Computed values

Ta4C3As2 [P-3m1, #164] by r²SCAN → unit cell volume (Z = 1) 122.0 Å³
BaSrCoWO6 [F-43m, #216] by r2SCAN+U → unit cell volume (40 atoms) 519.2 Å³
CaPdPO6 [P312, #149] by PET-OMat-S (machine-learned potential) → unit cell volume (Z = 1) 105.5 Å³
Cu3Al5 [C2/m, #12] by GGA-PBEsol → unit cell volume 224.3 Å³, number of atoms in the cell 16, volume per atom 14.02 Å³
Ba3Lu4O9 [R3, #146] by MACE-MPA-0+D3(BJ) (machine-learned potential) → unit cell volume (hexagonal axes, Z = 3) 771.4 Å³, volume per atom 16.07 Å³
Cu2Te3 [C2/m, #12] by r2SCAN+rVV10 → unit cell volume 458.6 Å³, number of atoms in the cell 20
CoNiSi4 [P4/nmm, #129] by GGA-PBEsol → unit cell volume (12 atoms) 152.0 Å³
PbSi5Ge6 [C2] by GGA-PBEsol → unit cell volume 542.3 Å³, number of atoms in the cell 24
CuIn2 [Fm-3m, #225] by GGA-PBEsol → unit cell volume 245.2 Å³, number of atoms in the cell 12
C6H6N2O2Se [P-1, #2] by r2SCAN+D3(BJ) → unit cell volume 359.7 Å³, number of atoms in the cell 34
ordered In0.25Al0.75N [Pmn21, #31] by r²SCAN → unit cell volume 184.3 Å³, number of atoms in the cell 16
Na2FeO3 [C2, #5] by HSE → unit cell volume 256.6 Å³, number of formula units Z 4